Simulation summary

IrRu5Nb2 (space group Pbam, #55) was studied in DFT (r2SCAN), where its minimum Nb–Ru interatomic distance equals 2.72 Å, its minimum Ru–Ir interatomic distance equals 2.73 Å and its shortest Ru–Ru bond length equals 2.74 Å.

C16H22O14P4Pr2 (space group P-1, #2) was studied in r2SCAN+rVV10, where its V/N equals 9.9 Å³ per atom.

Within vdW-DF3-opt1, CdCaSi (space group P4/nmm, #129) is found to have an E_form of -0.37 eV per atom.

Within DFT (r2SCAN), InY3 (space group I4/mmm, #139) is found to have a computed band gap of 0.00 eV.

Substitutional silicon on the zirconium site in tetragonal ZrO2 was studied in r2SCAN with HSE06 band edges, where its (3+/4+) CTL above the VBM equals 1.04 eV and its (3+/4+) CTL below the CBM equals 4.67 eV.

β-AlCaNaF6 was studied in DFT (r2SCAN), where its electron polaron coupling constant α equals 4.63, its e⁻ polaron binding energy equals 248 meV, its polaron mass for electrons equals 1.9 m₀, its hole Fröhlich coupling constant equals 41.4 and its average LO phonon energy equals 50 meV.

Within hybrid DFT (HSE06), substitutional fluorine on the selenium site in GaCuLa2Se5 (space group Cmc2_1, #36) (site 4a at 0 0.31 0.34) (remark: further charges may be stable) is found to have a (−/+) CTL above the VBM of 1.37 eV and a (−/+) CTL below the CBM of 0.04 eV.

Within r2SCAN+rVV10, YLa3Tl4S8 (space group R-3m, #166) is found to have an E_form of -1.73 eV per atom.

Within r2SCAN+rVV10, an Ir(111)/Ga2O3(010) (β-gallia structure) stack (remark: this method failed a lab check: a work of adhesion's change between two substrates) is found to have a reversible work per unit area to separate the interface into two free surfaces of 2.12 J/m^2, a metal–substrate work of adhesion Wa (not exceeding 2σ_metal) of 2.12 J/m^2 and a wetting angle of 106 °.

C12H14N2NiO8 (space group P-1, #2) was studied in r2SCAN+rVV10 shifted to the HSE06 gap, where its refractive index n (λ → ∞) equals 1.76, its optical permittivity ε_opt equals 3.10, its optical constant n at 589 nm equals 1.81, its static electronic birefringence equals 0.443, its Δn at 589 nm equals 0.512 and its Abbe value equals 21.

Zn5Dy (space group P6/mmm, #191) was studied in DFT (r2SCAN), where its Fermi velocity vF (rms) equals 0.79 ×10⁶ m/s, its ω_log equals 11 meV, its Allen–Dynes root-mean-square phonon frequency ω2 equals 14 meV, its λ⟨ω²⟩ equals 79 meV², its energy below which phonons contribute 50% of the EPC constant λ equals 11 meV and its energy of the highest-frequency phonon mode equals 34 meV.

Within HSE03, NiMg (space group P4/mmm, #123) (remark: doubtful) is found to have an average electron speed at the Fermi level of 9.809 10⁵ m/s.

The (001) face of Co2TbB2 (space group I4/mmm, #139) (top layer B, then 2 Co and, on the other side, top layer Tb, then B) was studied in DFT (r2SCAN), where its mean specific surface energy equals 2.02 J/m^2 and its mean surface stress (fxx + fyy)/2 (tension positive) equals -0.1 N/m.

AmMn2LaO6 (space group Pmc2_1, #26) was studied in r2SCAN+U, where its Nv at room temperature equals 1.9e+21 cm^-3, its splitting between the top valence band and the next same-spin band equals 0.00 eV and its energy separation between the spin-up and spin-down valence-band maxima equals 0.01 eV.

Within r2SCAN+rVV10, a self-trapped hole in Nb3SBr7 (space group P3m1) is found to have a self-trapping energy EST of 0.14 eV, a height of the level above the top of the valence band of 0.38 eV, an energy cost of the lattice distortion of 0.24 eV and a hopping energy barrier E_hop of 0.08 eV.

Within DFT (r2SCAN), Au5CuSc6 (space group Cmmm, #65) is found to have a dip position in the reflection spectrum of 500 nm and a reflectance at the dip of 25 %.

Within hybrid DFT (HSE06), antisite oxygen on the nitrogen site in amorphous Si40N40O20 (mean over sites) (remark: this method missed its lab check in oxides; a learned potential made the glass) is found to have a vertical (Franck–Condon) 0 → +1 transition level above the VBM of 0.31 eV, a vertical (Franck–Condon) 0 → +1 transition level below the CBM of 4.28 eV, a vertical (Franck–Condon) 0 → -1 transition level above the VBM of 4.24 eV and a vertical (Franck–Condon) 0 → -1 transition level below the CBM of 0.35 eV.

Within r2SCAN shifted to the HSE06 gap, SnPdCa2O6 (space group P2_1/c, #14) is found to have a refractive index n (λ → ∞) of 2.39, an optical permittivity ε_opt of 5.72, an optical constant n at 589 nm of 2.59, a static electronic birefringence of 0.021, a Δn at 589 nm of 0.029 and a direct absorption edge (α = 1 μm⁻¹) of 2.80 eV.

Within r2SCAN+rVV10, CsNaCdCl4 (space group P21/m) is found to have a computed band gap of 4.42 eV.

Within DFT (r2SCAN), the (100) face of Sc4O4S3 (space group Amm2, #38) (top layer a half layer of ScO, then S) is found to have a filled surface-state position with respect to the VB maximum of 0.14 eV, an E_CBM − ESS (lowest unoccupied surface state) of 0.38 eV and a mean in-plane tensile surface stress of -0.2 N/m.

Within r2SCAN+U+rVV10, Co4(C2O4)(PO4)2·2H2O (space group P2_1/c, #14) is found to have an average Co Bader charge of 1.46 e, an average H Bader charge of 0.65 e, an average C Bader charge of 1.76 e, an average P Bader charge of 3.86 e and an average O Bader charge of -1.41 e.

Within r2SCAN+rVV10 shifted to the HSE06 gap, NH4PO2F2 (space group Pnma, #62) is found to have a refractive index n (λ → ∞) of 1.46, an optical permittivity ε_opt of 2.14, an optical constant n at 589 nm of 1.47, a static electronic birefringence of 0.051, a Δn at 589 nm of 0.053 and an Abbe value of 92.

Within r2SCAN+rVV10 with HSE06 band edges, a bismuth monovacancy in InBiSe3 (space group R3m, #160) (in the growth that favours it most) is found to have a defect formation energy at the valence band maximum (q = +1) of 0.75 eV, a defect formation energy at the valence band maximum (q = 0) of 1.70 eV, a defect formation energy at the valence band maximum (q = -1) of 2.01 eV and a defect formation energy at the valence band maximum (q = -3) of 2.35 eV.

The (0001) surface of ilmenite NaSbO3 (space group R-3) was studied in DFT (r2SCAN), where its surface electron affinity (semilocal DFT) equals 2.02 eV and its surface ionisation potential from a semi-local functional equals 5.70 eV.